CrMnSe4 in P2/m; r2SCAN+rVV10 (remark: metallic, and in good metals electrons carry most of the heat); ratio of bulk to shear moduli (K/G) 2.14; longitudinal wave velocity 3.57 km/s; transverse sound velocity 1.91 km/s; Debye-averaged speed of sound 2.13 km/s; T_Debye 232 K; κ_L,min 0.55 W/m-K
ordered Cd0.5Zn0.5Te in I-42d, indium atom occupying a cadmium lattice site (In(Cd)); DD-RSH-CAM (remark: further charges may be stable); (+1/-1) CTL above the VBM 2.11 eV; (+1/-1) CTL below the CBM 0.20 eV
ordered Mg0.5Cd0.5S in Cm; DFT-r2SCAN; average atomic basin volume of magnesium from Bader analysis 6.4 Å³; average atomic basin volume of cadmium from Bader analysis 20.6 Å³; average atomic basin volume of sulfur from Bader analysis 34.5 Å³
Pt4SrB4 in I4/m; DFT-r2SCAN; CIELAB lightness L* 78; CIE a* -2; CIELAB b* (+ yellow, − blue) 4; C*_ab 4
RhRu3Zr4 in Pmmm; DFT-r2SCAN; Zr 4d partial density of states at the Fermi level per eV per Zr atom 0.43; Ru 4d partial density of states at the Fermi level per eV per Ru atom 0.42; Rh 4d partial density of states at the Fermi level per eV per Rh atom 0.70
dysprosium aluminate perovskite; DFT-r2SCAN; per-axis rms displacement of Dy atoms from equilibrium at 298 K 0.060 Å; per-axis rms displacement of Al atoms from equilibrium at 298 K 0.055 Å; per-axis rms displacement of O atoms from equilibrium at 298 K 0.066 Å
anti-PbO-type cobalt(II) selenide (001) surface, top layer Se, then 2 Co; r2SCAN+rVV10; Co magnetic moment (topmost sites, within atomic spheres) 1.62 μ_B
NiScC2 (100) surface in P4/nmm, top layer NiScC2, then NiScC2; DFT-r2SCAN; outward relaxation of surface Sc atoms relative to the slab center -0.19 Å; outward relaxation of surface Ni atoms relative to the slab center -0.05 Å; outward relaxation of surface C atoms relative to the slab center -0.01 Å